N2NbTa(10-10) (space group P63/mmc) was studied in DFT-r2SCAN, where its surface formation energy equals 2.76 J m-2.